Computed values

When ZnHSe in C2/m is calculated with r2SCAN+rVV10, the electron mass within layers is 0.16 m_e, the electron density of states mass is 0.70 m_e, the effective density of conduction states at 300 K is 1.5e+19 per cm³, the distance to the next conduction band is 0.44 eV, the hole mass is 0.96 m_e and the hole mass within layers is 0.64 m_e.
We ran r2SCAN on the Ho-Co-Ga compound HoCoGa in Pnma and found that its Curie Weiss temperature without 4f moments is -361 K.